Calculated properties

According to r²SCAN, MoNi3Pt3 (P63/m) has a quadrupole coupling size (Ni) of 8.49 MHz and a highest NQR line (Ni) of 4.90 MHz.
At the r²SCAN level, LuHPo (P-6m2) shows a quadrupole coupling size (H) of 0.023 MHz, a highest NQR line (H) of 0.018 MHz, a field gradient Vzz (Po) of 22.8 ×10²¹ V/m² and a field gradient's asymmetry (Po) of 0.00.
According to r2SCAN+rVV10, BaSrAs2 (P-62m) has a quadrupole coupling size (Sr) of 14.5 MHz and a highest NQR line (Sr) of 2.37 MHz.
At the r2SCAN+U+rVV10 level, Cs2RbMn2Cl7 (I4/mmm) shows a quadrupole coupling size (Rb) of 1.10 MHz, a highest NQR line (Rb) of 0.549 MHz, a field gradient Vzz (Mn) of -1.22 ×10²¹ V/m², a field gradient's asymmetry (Mn) of 0.00, a quadrupole coupling size (Mn) of 9.71 MHz and a highest NQR line (Mn) of 2.91 MHz.
According to r²SCAN, K2Zr(NH2)6 (R-3c) has a quadrupole coupling size (Zr) of 5.35 MHz, a highest NQR line (Zr) of 1.61 MHz, a field gradient Vzz (N) of -6.13 ×10²¹ V/m², a field gradient's asymmetry (N) of 0.95, a quadrupole coupling size (N) of 3.03 MHz and a highest NQR line (N) of 2.99 MHz.
At the r²SCAN level, TiNbCo2 (P4/mmm) shows a quadrupole coupling size (Nb) of 9.95 MHz, a highest NQR line (Nb) of 1.66 MHz, a field gradient Vzz (Co) of -0.46 ×10²¹ V/m², a field gradient's asymmetry (Co) of 0.00, a quadrupole coupling size (Co) of 4.70 MHz and a highest NQR line (Co) of 1.01 MHz.
According to r2SCAN+rVV10, Rb2CaCd2Te4 (C2/m) has a quadrupole coupling size (Ca) of 2.83 MHz, a highest NQR line (Ca) of 0.605 MHz, a field gradient Vzz (Cd) of -5.84 ×10²¹ V/m² and a field gradient's asymmetry (Cd) of 0.33.
At the r²SCAN level, Ti4Ta2Nb2W (P-1) shows a quadrupole coupling size (Nb) of 27.7 MHz, a highest NQR line (Nb) of 4.59 MHz, a field gradient Vzz (W) of -9.69 ×10²¹ V/m² and a field gradient's asymmetry (W) of 0.60.